formula	symmetry	functional	remark	result
K4Cr2O7	C2	r²SCAN+U	-	principal EFG component Vzz at the Cr site -6.52 ×10²¹ V/m²; EFG asymmetry parameter η at the Cr site 0.26; unsigned quadrupole coupling constant (QCC) of Cr 23.7 MHz; highest Cr NQR frequency 12.0 MHz
orthorhombic strontium zirconate (010)/cubic ruthenium aluminide (100) junction	-	r²SCAN+rVV10	it rests on a soft mode; an idealized interface; this method failed its lab check	ion-relaxed inverse interfacial capacitance Ci⁻¹ -0.2 m²/F; EOT increase with ions allowed to relax -0.1 Å